We ran DFT-PBEsol on La3Si3F2 (Cmcm, orthorhombic) and found that its total spin moment is 0.4 μB per formula unit.